[GAM] Mo₂CsScO₈ in P3̄m1, #164: conduction-band effective mass = 1.19 m₀
[rMGGAC] magnesium germanium nitride in P3m1, #156: conduction-band effective mass = 0.19 m₀
[r2SCAN] Li2MgZrO4 in I-4m2: conduction-band effective mass = 0.65 m₀
[r2SCAN+rVV10] Mg(BF4)2 in C2/m: conduction-band effective mass = 0.64 m₀
[LDA (VWN)] NaIn2I3 in Immm: conduction-band effective mass = 0.37 m₀
[HSE06] CoV2S4 in C2/m: conduction-band effective mass = 1.30 m₀
[r2SCAN] RbTl(HF2)2 in I422: conduction-band effective mass = 1.30 m₀
[r2SCAN] Li₆NBr₃ in P2₁/c, #14: conduction-band effective mass = 0.38 m₀
[PBEsol] NaAs₃O₄I₂ in Amm2, #38, at 8 GPa: conduction-band effective mass = 0.31 m₀
[r2SCAN+U+rVV10] TlMnSnCl5 in C2/c: conduction-band effective mass = 1.20 m₀
[PBEsol] AlB₄N₅ in Imm2, #44 (remark: doubtful): conduction-band effective mass = 0.40 m₀
[r2SCAN+rVV10] InAl2As3 in Cc: conduction-band effective mass = 0.26 m₀
[HSE06] PbMg₂Se₂Te in Cmc2₁, #36: conduction-band effective mass = 0.42 m₀
[r2SCAN+rVV10] Sc₃SeBr₇ in P3m1, #156: conduction-band effective mass = 2.00 m₀
[r2SCAN] cubic CsClO4 in F-43m: conduction-band effective mass = 0.58 m₀
[revTPSS] Sn2PtS5Se in Cm: conduction-band effective mass = 0.75 m₀
[r2SCAN+rVV10] C₃H₇N₉O in P2₁/c, #14: conduction-band effective mass = 10.00 m₀
[HSE06+D3] C₂H₄S₂ in Pna2₁, #33: conduction-band effective mass = 2.39 m₀
[r2SCAN+rVV10] C₁₀H₁₀N₆ in P1̄, #2: conduction-band effective mass = 7.80 m₀
[r2SCAN+rVV10] LiTlCl4 in P-42c: conduction-band effective mass = 0.72 m₀
[PBEsol] AuLaMgP₂ in P3m1, #156: conduction-band effective mass = 0.42 m₀
[r2SCAN] AgPrOSe in P4/nmm, #129: conduction-band effective mass = 0.30 m₀
[r2SCAN+rVV10] HfRa₂Se₂S₂ in I4/mmm, #139: conduction-band effective mass = 0.30 m₀
[r2SCAN] HfSn3S7Se in R3m: conduction-band effective mass = 0.42 m₀
[r2SCAN] RhAgSe₂ in P6₃/mmc, #194: conduction-band effective mass = 0.26 m₀
[r2SCAN+rVV10] ZrUBa₃S₆ in R3̄c, #167: conduction-band effective mass = 1.30 m₀
[r2SCAN] Sn₂LiF₅ in Cc, #9: conduction-band effective mass = 0.74 m₀
[r2SCAN] GaSc₂F₉ in P3̄m1, #164, -3.6% uniaxial strain along [0001] (remark: doubtful): conduction-band effective mass = 4.08 m₀
[r2SCAN+rVV10] Na3LiPa2Se6 in C2/m: conduction-band effective mass = 8.80 m₀
[r2SCAN] Bi₂TmLi₃Se₆ in C2/m, #12: conduction-band effective mass = 0.43 m₀
[r2SCAN+U] Co₂MgSbO₆ in R3, #146: conduction-band effective mass = 3.40 m₀
[mBEEF] Al₄CdSbAs₃Se in Pm, #6, +0.75% biaxial strain in the (100) plane: conduction-band effective mass = 0.13 m₀